First-principles data

With PET-MAD-S 1.6 (machine-learned potential), we obtain for CrB-type YGe (space group Cmcm) a unit-cell volume of 182.9 Å³, a number of atoms in the cell of 8 and a volume per atom of 22.86 Å³.

Calculations on rubidium bismuth oxide (RbBiO₂) (space group C2/c) with SevenNet-0 (machine-learned potential) yield a unit cell volume (Z = 4) of 368.8 Å³.

With r2SCAN, we obtain for the Ti-V-Sn compound TiVSn (space group I4/mmm) a cell volume V (12 atoms) of 217.4 Å³.

Calculations on C₅H₅NOS (space group Pna2₁) with r2SCAN+rVV10 yield a cell volume of 531.4 Å³ and a number of atoms in the cell of 52.